Calculated properties

WAg₂Cu (space group #123) | DFT-LDA | ΔEf: 0.40 eV atom⁻¹
Mn₃Ir (space group #221) | MN12-SX | net spin moment: 3.29 μ_B/atom
BaAuBi (space group I41md) | r2SCAN+rVV10 | EFG Vzz (Ba): 3.36 ×10²¹ V/m² | EFG asymmetry parameter η at the Ba site: 0.95 | absolute value of eQV_zz/h at the barium nucleus: 19.2 MHz | highest Ba NQR frequency: 10.9 MHz | EFG Vzz (Bi): -57.7 ×10²¹ V/m² | EFG asymmetry parameter η at the Bi site: 0.20
La4BiAsSe2 (space group P2/m) | r2SCAN+rVV10 | ħω_p (intraband, unscreened): 3.43 eV | lowest principal unscreened plasma frequency: 3.28 eV | lowest bulk plasmon energy: 1.33 eV | spectral width of the transmission window above the plasmon: 0.24 eV | total solar absorptance of an opaque surface: 63 % | daylight transmittance of a 10 nm film: 53 %